First-principles data

r2SCAN+rVV10 gives BaSrMgSbAs in Cmc21 a shear modulus of 21.9 GPa, a Young's modulus of 54.9 GPa, a Poisson ratio of 0.25, a density of 4.47 g/cm³, a hydrostatic bulk modulus of 36.8 GPa and a universal anisotropy index of 0.44.
r²SCAN predicts that ScRuPdZn in Pmmm has a states at the Fermi level of 0.37 per eV per atom.
r²SCAN gives Y$_2$Fe$_2$Al$_2$C in C2/m, #12 an elastic constant (C11) of 139 GPa, an elastic constant (C12) of 82.7 GPa, an elastic constant (C13) of 42.4 GPa, an elastic constant (C22) of 139 GPa, an elastic constant (C23) of 57.4 GPa and an elastic constant (C33) of 180 GPa.
r²SCAN gives a (110)-oriented surface of BaAg$_2$Sb$_2$ in P4/nmm, #129 (slab thickness = 7.2 Å) a work function of 4.1 eV.
r2SCAN+rVV10 predicts that La$_4$PdSe$_2$S in P2/m, #10 has a reflectance (450 nm) of 23 %, a reflectance (550 nm) of 26 %, a reflectance (633 nm) of 26 % and a reflectance (650 nm) of 33 %.
r²SCAN gives MgZnSi$_2$O$_6$ in C2/c, #15 (temp. 600 K) a median free path (heat carriers) of 10 nm, a median speed (heat carriers) of 3.7 km/s and a median lifetime (heat carriers) of 2.8 ps.
r²SCAN gives CoZn$_2$Si in P6$_3$/mmc, #194 a field gradient Vzz (Co) of -1.00 ×10²¹ V/m², a field gradient's asymmetry (Co) of 0.00, a quadrupole coupling size (Co) of 10.2 MHz, a highest NQR line (Co) of 2.18 MHz, a field gradient Vzz (Zn) of -1.32 ×10²¹ V/m² and a field gradient's asymmetry (Zn) of 0.00.
r2SCAN+rVV10 predicts that TlCuTe in P$\bar{6}$m2, #187 has a nearest neighbours (Cu–Te) of 2.52 Å and a nearest neighbours (Tl–Cu) of 3.53 Å.